DFT results

[DFT-PBEsol] Fe2Co3Ge (P-3m1), -2% uniaxial strain along [0001] (remark: without LO-TO splitting): highest zone-center phonon = 290 cm-1
[DFT (r2SCAN)] Ti4Rh4Pt5 (I4/m, #87): permittivity at 633 nm (ε1) = 7.1, permittivity at 633 nm (ε2) = 33
[DFT (r2SCAN)] Hf4Ni7Ge6 (Im-3m, #229): magnetic moment = 0.17 μB/atom
[DFT (r2SCAN)] BaBAsO5 (P3121): isochoric specific heat at 298 K = 0.440 J/(g K)